C12H11ClO (Cc) by r²SCAN+rVV10 => theoretical minimum direct band gap 2.24 eV
Ba3MoO6 (P21/c), holes by r²SCAN + SOC (remark: The holes are so heavy that they may hop rather than move in bands, which the calculation assumes) => S at carrier concentration 1e+18 cm⁻³ and T = 600 K 804 μV K⁻¹, S at carrier concentration 1e+19 cm⁻³ and T = 600 K 606 μV K⁻¹, S at carrier concentration 1e+20 cm⁻³ and T = 600 K 408 μV K⁻¹, S at carrier concentration 1e+21 cm⁻³ and T = 600 K 208 μV K⁻¹
tetragonal BaFe4Sb2O12 (I4/m, no. 87), 121Sb Mössbauer spectroscopy by r2SCAN meta-GGA => chemical isomer shift of antimony with respect to InSb 7.80 mm/s, e²qQ for Sb -2.04 mm/s, EFG Vzz (Sb) 4.65 ×10²¹ V/m², asymmetry parameter of the electric field gradient at Sb 0.26
Y3RuSi2 (Pnma), 99Ru Mössbauer spectrum by r2SCAN meta-GGA => Ru isomer shift relative to Ru metal -0.03 mm/s, e²qQ for Ru 1.04 mm/s, EFG Vzz (Ru) 13.4 ×10²¹ V/m², asymmetry parameter of the electric field gradient at Ru 0.08
monoclinic In4Ge4Te3S (Pm, no. 6) by r²SCAN+D3(BJ) => heat of formation -0.31 eV/atom
orthorhombic ScVO4 (scandium vanadate) (Cmcm, no. 63), point defect N_O, 8g site at (0.24, 0.98, 0.25) by r²SCAN with HSE06 band edges => zero-phonon energy for electron capture at a centre of charge 0 2.43 eV, dFC (electron capture, initial charge state 0) 0.92 eV, ⟨ħω⟩ (e⁻ capture, initial q = 0) 71 meV, lower limit on the Huang–Rhys factor for electron capture by a center of charge 0 13.1, classical ΔEb for nonradiative electron capture at charge 0 0.61 eV, PL band maximum ħω_max for radiative capture of a CBM electron in charge state 0 1.51 eV
FeP4 (C2221) by r2SCAN meta-GGA => heat of formation -0.33 eV/atom
orthorhombic Gd4PtHg2Ga (Pmmm, no. 47) by HISS => net magnetic moment μ 3.65 Bohr magnetons per atom